{"compound": "orthorhombic Cu1 Li3 S2", "space_group": "Ibam, No. 72", "method": "HSE", "unit cell volume [Å³]": 385.7, "number of atoms in the cell": 24}
{"compound": "KTaS4", "space_group": "P1", "method": "HSEsol", "volume of the conventional unit cell (12 atoms) [Å³]": 336.8, "volume per atom [Å³]": 28.07}
{"compound": "rhombohedral Al5 As1 P1 Sb3", "space_group": "R3m, No. 160", "method": "PET-OMat-S (machine-learned potential)", "unit cell volume (hexagonal axes, 30 atoms) [Å³]": 805.9}
{"compound": "orthorhombic Ho1 Mg1 Ni1", "space_group": "Cmcm, No. 63", "method": "r²SCAN", "volume of the conventional unit cell [Å³]": 248.4, "number of atoms in the cell": 12}
{"compound": "B3 aluminum antimonide", "method": "TM", "volume of the conventional unit cell [Å³]": 231.9, "number of atoms in the cell": 8}
{"compound": "In5N2As3", "space_group": "I-4m2", "method": "PET-OMat-S (machine-learned potential)", "unit cell volume (Z = 2) [Å³]": 465.9}
{"compound": "tetragonal Ba1 Ga2 Si4 Te12", "space_group": "I422, No. 97", "method": "GGA-PBEsol", "conventional cell volume [Å³]": 1301, "number of formula units Z": 2, "volume per atom [Å³]": 34.23}
{"compound": "monoclinic In4 S1 Se5", "space_group": "C2/m, No. 12", "method": "HSE", "cell volume V [Å³]": 514.0, "number of formula units Z": 2}
{"compound": "orthorhombic Ni1 Si1 Zr2", "space_group": "Amm2, No. 38", "method": "r²SCAN", "cell volume V [Å³]": 139.6, "number of atoms in the cell": 8, "volume per atom [Å³]": 17.45}
{"compound": "Tb3Ni2SnGe2", "space_group": "Cmcm", "method": "GGA-PBE", "cell volume V (32 atoms) [Å³]": 656.0}
{"compound": "Mg6P3As", "space_group": "R-3m", "method": "GGA-PBEsol", "cell volume (hexagonal axes) [Å³]": 656.2, "number of formula units Z": 3}
{"compound": "KMnOsO6", "space_group": "P312", "method": "r²SCAN", "cell volume (Z = 1) [Å³]": 130.8}